Crystal & Symmetry & Theory & ΔE$_f$ [eV atom⁻¹] \\
\hline
trigonal AgAlSe$_2$ (silver aluminum selenide) & P3m1 & DFT (PBEsol) & -0.53 \\